Simulation summary

O4 Ru2 Sr1 [No. 80]
functional: DFT-r2SCAN
net magnetization: 0.00 μ_B/atom

Al1 Au4 U1 [No. 216]
functional: DFT-PBEsol
net magnetization: 0.47 μ_B/atom

Ca7 Rb2 [No. 164]
functional: r²SCAN+rVV10
net magnetization: 0.00 μ_B/atom

Fe3Ni [Cmmm]
functional: DFT-r2SCAN
net magnetization: 2.21 μ_B/atom

Fe2 I8 Li1 Rb1 [No. 147]
functional: r²SCAN+U+rVV10
net magnetization: 0.00 μ_B/atom

Na1 O2 Tb1 [No. 141], (001) biaxial strain, ε = +1%
functional: DFT-PBEsol
net magnetization: 1.50 μ_B/atom

BiNiIO6 [P312]
functional: r²SCAN+U
net magnetization: 0.00 μ_B/atom

Co1 Fe8 Ni3 [No. 12]
functional: HSE12s
net magnetization: 2.59 μ_B/atom